Ge1 Li1 Pd1 Sc1 (space group P4/nmm) | DFT-LDA (remark: doubtful: it includes the strain energy of another functional's geometry) | energy relative to the F4̄3m ordering: 285.2 meV atom⁻¹